Simulation summary

Crystal & Symmetry & Functional & Phonon-limited resistivity at 300 K along the best direction, with spin-orbit coupling [μΩ cm] & Ratio of the highest to the lowest resistivity by direction, with spin-orbit coupling & Phonon-limited resistivity at 77 K by Ziman's formula, with spin-orbit coupling [μΩ cm] & Rise of the phonon-limited resistivity with temperature at 300 K, with spin-orbit coupling [% per K] & Drude lifetime of the electrons at 300 K, with spin-orbit coupling [fs] & Plasma energy in PBEsol, with spin-orbit coupling [eV] \\
\hline
cubic ScMgCu2 & Fm-3m & GGA-PBEsol & 14.14 & 1.00 & 2.54 & 0.356 & 10.8 & 5.66 \\